DFT results

compound; space group; system; lab value; theory; remark; result
Sc3GaAl2N6; P-3m1; -; -; PET-OMAD-S (machine-learned potential); -; "lowest Γ-point phonon frequency excluding acoustic modes (imaginary reported as negative) 96.07 cm^-1; directionally averaged lattice thermal conductivity κL at 300 K 11.64 W/m·K; lattice contribution to the thermal conductivity normal to the c axis at 300 K 12.75 W/m·K; κph ∥ c at 300 K 9.419 W/m·K; orientation-averaged phonon thermal conductivity at 300 K for isotopically pure material 11.68 W/m·K"
CaRu2Zn3; P6/mmm; -; -; r2SCAN; metallic, and in good metals electrons carry most of the heat; "B/G ratio 2.13; speed of sound (longitudinal) 5.15 km s⁻¹; shear wave velocity 2.77 km s⁻¹; average sound speed v_avg 3.09 km s⁻¹; Debye temperature (ΘD) 361 K; κ_min 0.92 W/m·K"
MgTeO4; P21/c; -; -; r2SCAN shifted to the HSE06 gap; -; "energy at which direct absorption first reaches 1 per micrometre 3.67 eV; computed blueshift of the absorption onset from the bandgap 0.37 eV; energy at which direct absorption first reaches 10 per micrometre 5.01 eV; direct absorption coefficient at 589 nm 0.00 per μm; ideal solar conversion efficiency of a 0.5 micron thick PV cell without phonon-assisted absorption 0.6 %"
MgMn2(PO4)2F2; P1; -; -; r2SCAN+U; -; "minimum P–O interatomic distance 1.52 Å; minimum Mn–F interatomic distance 1.85 Å; minimum Mn–O interatomic distance 1.88 Å; minimum Mg–F interatomic distance 2.00 Å"
NaLiTe; Pnma; -; -; r2SCAN+rVV10; -; "average QTAIM atomic volume of Na 10.3 Å^3; average QTAIM atomic volume of Li 4.0 Å^3; average QTAIM atomic volume of Te 58.0 Å^3"
Ba4Ti3O10; Fmm2; Ba monovacancy, Wyckoff 8c, x = 0, y = 0.2, z = 0.0; -; HSE06; -; "(0/2-) CTL above the VBM 0.82 eV; (0/2-) CTL below the CBM 3.02 eV"
YZrZn; Cmcm; -; -; r2SCAN; -; "ε1 at 633 nm 2.9; ε″(633 nm) 19"
GaAl2PAs2; Imm2; under biaxial strain of -2% in the (100) plane; -; PBE0@PBE; -; computed band gap 2.45 eV
Bi2MnS4; Fd-3m; -; -; r2SCAN+rVV10; -; "antiferromagnetic ordering temperature 43 K; mean-field critical temperature 54 K; θCW -143 K; spin-wave bandwidth 6.3 meV"
La5Si2P2; Cmce; -; -; r2SCAN+rVV10; -; "partial DOS of La 5d states at EF per eV and La atom 1.22; partial DOS of La 4f states at EF per eV and La atom 0.093; partial DOS of Si 3p states at EF per eV and Si atom 0.21; partial DOS of P 3p states at EF per eV and P atom 0.083"
Y8Sn3GeTe4; R-3m; -; -; r2SCAN+rVV10; -; "minimum Y–Ge interatomic distance 2.94 Å; minimum Y–Sn interatomic distance 3.02 Å; minimum Y–Te interatomic distance 3.14 Å"
MoTe2; P-6m2; -; -; r2SCAN+SOC; The undoped crystal's own electrons and holes change the coefficient by 10 μV/K or more up to 10¹⁹ per cm³ at 900 K, and the second set's often at heavier doping and lower temperature too. Those values hang on the gap, and on giving electrons and holes the same relaxation time. r2SCAN usually makes a gap too narrow. HSE06 gives these bands a gap of 1.25 eV; "intrinsic Seebeck coefficient at 600 K -212 μV K⁻¹; intrinsic Seebeck coefficient at 900 K -170 μV K⁻¹"
C31H41ClCuN5O; P1; -; -; r2SCAN+rVV10; -; "minimum N–H interatomic distance 1.03 Å; minimum H–C interatomic distance 1.08 Å; minimum N–C interatomic distance 1.16 Å; minimum C–O interatomic distance 1.23 Å; shortest C–C bond length 1.39 Å; minimum N–Cu interatomic distance 1.95 Å"
Ca2HfO4; Pbca; -; -; r2SCAN+SOC; -; "magnitude of the valence-band spin splitting 0.00 meV; valence-band linear Rashba/Dresselhaus spin-splitting coefficient 0.00 eV Å; SOC-induced conduction-band spin splitting 0.00 meV; linear spin-splitting coefficient of the conduction band 0.00 eV Å"
amorphous 54.7Ta2O5–16.2Al2O3–29.1HfO2 (mol%); -; -; -; r2SCAN+rVV10; "a learned potential made the glass; this method failed its lab check; its conductivities tend to be low"; "Allen-Feldman thermal conductivity at 300 K 0.710 W/m·K; thermal diffusivity α at 300 K 0.310 mm²/s"
SrCa2Au4; Immm; -; -; r2SCAN; -; "R(450 nm) 48 %; R(550 nm) 50 %; R(633 nm) 52 %; R(650 nm) 53 %"
Ni2CuAl2; P3m1; -; -; PBEsol; -; formation energy -0.37 eV/atom
Ag2SiSeS2; Cmc21; -; -; r2SCAN+rVV10; -; "density 4.84 g/cc; decomposition energy ΔEd (compound minus competing phases) 45 meV atom⁻¹; cohesive energy per atom 3.73 eV/atom"
RbK2CuF8; P2/m; -; -; r2SCAN; -; "electron DOS mass mde 22 m₀; NC (300 K) 2.6e+21 per cm³; separation between the lowest conduction band and the next one of the same spin 0.53 eV; hole DOS effective mass 25 m₀; Nv at 300 K 3.2e+21 per cm³; energy offset ΔE to the next same-spin valence band 0.39 eV"
Ba2Gd2Si4O13; C2/c; -; -; r2SCAN; -; "barium 5p occupation number per atom 5.9; centroid of the occupied Ba 5p PDOS (E_VBM = 0) -10.18 eV; gadolinium 5d occupation number per atom 1.2; centroid of the occupied Gd 5d PDOS (E_VBM = 0) -2.71 eV; gadolinium 4f occupation number per atom 7.1; centroid of the occupied Gd 4f PDOS (E_VBM = 0) -2.08 eV"
Zn2GeSiP4; I-4; As replacing Si; -; r2SCAN with HSE06 band edges; -; "ZPL for capture of a valence-band hole (initial charge state 0) 1.38 eV; Franck–Condon shift for hole capture at charge 0 0.19 eV; mean energy of the phonons coupled to hole capture by a centre of charge 0 36 meV; lower bound on the Huang–Rhys factor S for hole capture in charge state 0 5.2; classical NMP hole-capture barrier (initial charge state 0) 1.91 eV; luminescence band maximum for radiative capture of a hole by the defect with charge 0 1.20 eV"
3C-SiC; F-43m; -; C44 = 256 GPa (β, single crystal, 298 K); optB86b-vdW; -; "C33 385 GPa; C44 242 GPa; C66 242 GPa"
LaFeGe2O7; P21/c; -; -; r2SCAN+U and HSE06; -; "strongest IR peak position 689 cm^-1; highest infrared intensity among the vibrational modes 1180 km/mol; sum of infrared (IR) band intensities 8579 km/mol; highest LO frequency of the IR-active modes 879 cm^-1"
MgAu2Al2; Pmmn; -; -; r2SCAN; -; "partial DOS of Au 5d states at EF per eV and Au atom 0.060; partial DOS of Al 3p states at EF per eV and Al atom 0.37"
Sr2Ru5B4; Fmmm; -; -; r2SCAN; -; volume per atom 14.5 Å^3/atom
K2(SH)I; P21/m; -; -; r2SCAN+rVV10; -; "average QTAIM atomic volume of K 22.5 Å^3; average QTAIM atomic volume of H 7.6 Å^3; average QTAIM atomic volume of S 40.9 Å^3; average QTAIM atomic volume of I 59.0 Å^3"
CaPdP2O7; Imma; holes; -; r2SCAN+SOC; The undoped crystal's own electrons and holes change the coefficient by 10 μV/K or more up to 10¹⁸ per cm³ at 600 K and up to 10¹⁹ at 900 K, and the second set's often at heavier doping and lower temperature too. Those values hang on the gap, and on giving electrons and holes the same relaxation time. r2SCAN usually makes a gap too narrow. HSE06 gives these bands a gap of 2.38 eV; "Seebeck coefficient α for a doping density of 1e+18/cm³ at 900 K 434 μV K⁻¹; Seebeck coefficient α for a doping density of 1e+19/cm³ at 900 K 447 μV K⁻¹; Seebeck coefficient α for a doping density of 1e+20/cm³ at 900 K 318 μV K⁻¹; Seebeck coefficient α for a doping density of 1e+21/cm³ at 900 K 107 μV K⁻¹"
wurtzite ZnTe; -; -; -; the relaxation of a second structure type (r2SCAN+rVV10); -; "Eg(rock salt) − Eg(starting phase) at the DFT level -1.88 eV; ΔV/V for the transformation to the NaCl-type structure -17.8 %"
FeAl2TeO8; Cmmm; -; -; r2SCAN+U; -; "electron effective mass along c 2.8 m₀; conduction-band effective mass along b 4.3 m₀; electron mass parallel to the a-axis 9.3 m₀"
AgSn; P4mm; -; -; LDA; -; formation energy 0.10 eV/atom
SrCaCuAu; Amm2; -; -; r2SCAN; -; volume per atom 26.7 Å^3/atom
Ag3BiSe4; Pmm2; -; -; PBEsol; -; volume per atom 27.4 Å^3/atom